| Formula | Symmetry | Functional | Result |
|---|---|---|---|
| Rb3K3Hg3Te2Se | #44 | GGA-PBEsol | unit cell volume (Z = 2) 831.1 Å³ |
| LuMnSi | #62 | GGA-PBE | unit cell volume 208.4 Å³; number of formula units Z 4 |
| BeSi2CN2 | #36 | HSE | unit-cell volume 428.2 Å³; number of atoms in the cell 48 |
| Mg2YGa4 | #15 | GGA-PBEsol | conventional cell volume (Z = 4) 543.0 Å³ |
| ZrSi3C4 | P3m1 | MACE-MPA-0 (machine-learned potential) | cell volume (Z = 1) 95.28 Å³; volume per atom 11.91 Å³ |
| Y3GaCu4O8 | C2/m | SevenNet-l3i5 (machine-learned potential) | unit cell volume 466.4 Å³; number of formula units Z 2 |
| TiS3 | #11 | rev-vdW-DF2 | unit-cell volume (8 atoms) 146.7 Å³ |
| SiBi4Te7 | P-3m1 | GFN1-xTB (tight binding) | unit cell volume 342.1 Å³; number of formula units Z 1; volume per atom 28.51 Å³ |
| K2NiC25N(PF6)F4 | #1 | r²SCAN+rVV10 | unit-cell volume (80 atoms) 1018 Å³; volume per atom 12.73 Å³ |
| Mg2Zn3Te5 | R3m | r²SCAN+D4 | unit-cell volume (hexagonal axes) 906.5 Å³; number of atoms in the cell 30; volume per atom 30.22 Å³ |
| Cr5Mn4 | I4/mmm | r²SCAN | conventional cell volume 253.1 Å³; number of atoms in the cell 18 |
| La2WO5(O2) | #14 | r²SCAN+rVV10 | volume of the conventional unit cell 524.0 Å³; number of formula units Z 4 |